Computed values

When Ac2NSeI in C2/m is calculated with r²SCAN, the unit-cell volume (20 atoms) is 640.7 Å³. We ran revPBE+D3(BJ) on BN (boron nitride) in P-6m2 and found that its unit-cell volume is 11.48 Å³, its number of atoms in the cell is 2 and its volume per atom is 5.738 Å³. When Na2MnN in P4/nmm is calculated with r²SCAN, the unit-cell volume is 200.7 Å³ and the number of atoms in the cell is 8. We ran HSE06 on NaCaRe3O12 in P63/m and found that its unit-cell volume (34 atoms) is 567.8 Å³ and its volume per atom is 16.70 Å³. We ran PET-OMat (a learned potential that was trained on PBE), at its own relaxed structure and not DFT's on TaNi3 in P21/m and found that its unit-cell volume is 196.8 Å³ and its number of formula units Z is 4. When SrHI3O9 in P21/c is calculated with revPBE+D3, the unit-cell volume is 844.5 Å³ and the number of atoms in the cell is 56. When MgHfBi in P4/nmm is calculated with LAK, the unit-cell volume (Z = 2) is 150.0 Å³. We ran PET-OMAD-S (machine-learned potential) on K2Au8Sn3Ge in Fmm2 and found that its unit-cell volume is 1258 Å³, its number of atoms in the cell is 56 and its volume per atom is 22.47 Å³. When Be3SiPS2Cl3 in Pna21 is calculated with r2SCAN+rVV10, the unit-cell volume is 730.0 Å³ and the number of atoms in the cell is 40. When KAcSe4 in P4/nbm is calculated with r2SCAN+rVV10, the unit-cell volume is 358.4 Å³, the number of atoms in the cell is 12 and the volume per atom is 29.87 Å³. We ran LDA on LaYP2 in P4/mmm and found that its unit-cell volume is 95.79 Å³, its number of formula units Z is 1 and its volume per atom is 23.95 Å³. When LaAuSn in P63mc is calculated with HSE06, the unit-cell volume is 156.5 Å³ and the number of atoms in the cell is 6.